Simulation summary

When KLaGeS4 in P21 (at 300 K) is calculated with r2SCAN+rVV10, the median speed (heat carriers along the best direction) is 1.5 km/s and the median lifetime (heat carriers along the best direction) is 6.8 ps. We ran r2SCAN+rVV10 on Sr2AlGeP in P2_1/m, no. 11 (evaluated at temperature T = 300 K) and found that its median speed (heat carriers along the best direction) is 1.7 km/s and its median lifetime (heat carriers along the best direction) is 7.9 ps. We ran r2SCAN+rVV10 on Ge2SeS in R3m (at 300 K) and found that its median speed (heat carriers along the best direction) is 1.8 km/s and its median lifetime (heat carriers along the best direction) is 2.7 ps. We ran r2SCAN+rVV10 on graphite (C) in P6_3/mmc, no. 194 (evaluated at temperature T = 300 K) and found that its median speed (heat carriers along the worst direction) is 2.2 km/s and its median lifetime (heat carriers along the worst direction) is 12 ps. We ran r²SCAN on Cs2UO4 in I4/mmm (at 300 K) and found that its median speed (heat carriers along the worst direction) is 1.5 km/s and its median lifetime (heat carriers along the worst direction) is 8.9 ps. When LaCuZnP2 in P3m1, no. 156 (evaluated at temperature T = 300 K) is calculated with r²SCAN, the median speed (heat carriers along the worst direction) is 1.8 km/s and the median lifetime (heat carriers along the worst direction) is 15 ps. We ran r²SCAN on LiPbP3O9 in P-1, no. 2 (evaluated at temperature T = 300 K) and found that its median speed (heat carriers) is 2.1 km/s. We ran r²SCAN on 413 MAX phase AlTi4N3 (evaluated at temperature T = 600 K) and found that its median speed (heat carriers along the best direction) is 3.1 km/s and its median lifetime (heat carriers along the best direction) is 5.9 ps. When La2PtO4 in Cmce, no. 64 (evaluated at temperature T = 600 K) is calculated with r²SCAN, the median speed (heat carriers along the best direction) is 2.1 km/s and the median lifetime (heat carriers along the best direction) is 3.3 ps. We ran r²SCAN on MgTeO4 in Cmmm, no. 65 (evaluated at temperature T = 300 K) and found that its median speed (heat carriers along the best direction) is 3.7 km/s and its median lifetime (heat carriers along the best direction) is 9.9 ps. We ran r2SCAN+U on hexagonal LiMnBO3 (evaluated at temperature T = 600 K) and found that its median speed (heat carriers along the worst direction) is 3.3 km/s and its median lifetime (heat carriers along the worst direction) is 7.0 ps. We ran r²SCAN on Sr2Cu2TeO6Br2 in P2_1/c, no. 14 (evaluated at temperature T = 600 K) and found that its median speed (heat carriers along the best direction) is 1.6 km/s and its median lifetime (heat carriers along the best direction) is 0.89 ps. When MnGeTeO6 in P-31c, no. 163 (evaluated at temperature T = 600 K) is calculated with r2SCAN+U, the median speed (heat carriers along the best direction) is 2.9 km/s and the median lifetime (heat carriers along the best direction) is 4.4 ps. We ran r²SCAN on KMgP in P4/nmm (at 600 K) and found that its median speed (heat carriers along the worst direction) is 1.8 km/s and its median lifetime (heat carriers along the worst direction) is 4.5 ps. We ran r²SCAN on RhSbS3 in Pnma (at 300 K) and found that its median speed (heat carriers along the best direction) is 2.0 km/s and its median lifetime (heat carriers along the best direction) is 11 ps. When Hf2N2Se in P63/mmc (at 300 K) is calculated with r²SCAN, the median speed (heat carriers along the worst direction) is 1.8 km/s and the median lifetime (heat carriers along the worst direction) is 20 ps. We ran r2SCAN+rVV10 on SnO in Pmn2_1, no. 31 (evaluated at temperature T = 300 K) and found that its median speed (heat carriers along the best direction) is 2.4 km/s and its median lifetime (heat carriers along the best direction) is 42 ps. We ran r²SCAN on BaGe2O5 in Cmce (at 300 K) and found that its median speed (heat carriers along the worst direction) is 2.1 km/s and its median lifetime (heat carriers along the worst direction) is 18 ps. When TiAt2 in P-3m1 (at 300 K) is calculated with r2SCAN+rVV10, the median speed (heat carriers along the worst direction) is 0.58 km/s and the median lifetime (heat carriers along the worst direction) is 23 ps. We ran r²SCAN on La2P4O13 in C2/c (at 300 K) and found that its median speed (heat carriers) is 2.8 km/s and its median lifetime (heat carriers) is 8.5 ps. We ran r2SCAN+rVV10 on SnSeS in P63mc (at 600 K) and found that its median speed (heat carriers along the worst direction) is 1.4 km/s and its median lifetime (heat carriers along the worst direction) is 22 ps. When Mn3SbTe3 in P6_3/m, no. 176 (evaluated at temperature T = 300 K) is calculated with r2SCAN+rVV10, the median speed (heat carriers along the best direction) is 1.1 km/s and the median lifetime (heat carriers along the best direction) is 9.0 ps. We ran r2SCAN+rVV10 on CsCeCuS3 in Cmcm, no. 63 (evaluated at temperature T = 600 K) and found that its median speed (heat carriers along the best direction) is 1.4 km/s and its median lifetime (heat carriers along the best direction) is 4.8 ps. When YSbSe3 in P2_1/m, no. 11 (evaluated at temperature T = 600 K) is calculated with r2SCAN+rVV10, the median speed (heat carriers along the best direction) is 1.5 km/s and the median lifetime (heat carriers along the best direction) is 8.0 ps. We ran r²SCAN on Mo9Se11 in P6_3/m, no. 176 (evaluated at temperature T = 600 K) and found that its median speed (heat carriers along the worst direction) is 1.2 km/s and its median lifetime (heat carriers along the worst direction) is 16 ps. When La4N2Te2Se in C2/m, no. 12 (evaluated at temperature T = 300 K) is calculated with r2SCAN+rVV10, the median speed (heat carriers along the worst direction) is 1.3 km/s and the median lifetime (heat carriers along the worst direction) is 13 ps. We ran r2SCAN+rVV10 on GeS2 in P42/nmc (at 600 K) and found that its median speed (heat carriers along the best direction) is 3.6 km/s and its median lifetime (heat carriers along the best direction) is 6.0 ps. We ran r²SCAN on La2Zn2SbAsO2 in P4mm, no. 99 (evaluated at temperature T = 600 K) and found that its median speed (heat carriers along the worst direction) is 1.6 km/s and its median lifetime (heat carriers along the worst direction) is 15 ps. When La3NS3 in Pnma (at 300 K) is calculated with r²SCAN, the median speed (heat carriers along the best direction) is 1.6 km/s and the median lifetime (heat carriers along the best direction) is 6.3 ps. We ran r2SCAN+rVV10 on CrSe2 in R3m, no. 160 (evaluated at temperature T = 600 K) and found that its median speed (heat carriers along the best direction) is 2.3 km/s and its median lifetime (heat carriers along the best direction) is 13 ps. When La4O4Se2S in Amm2, no. 38 (evaluated at temperature T = 300 K) is calculated with r²SCAN, the median speed (heat carriers along the best direction) is 1.7 km/s and the median lifetime (heat carriers along the best direction) is 6.3 ps. We ran r2SCAN+rVV10 on 4H-PbI2 (evaluated at temperature T = 300 K) and found that its median speed (heat carriers along the best direction) is 0.82 km/s and its median lifetime (heat carriers along the best direction) is 10 ps.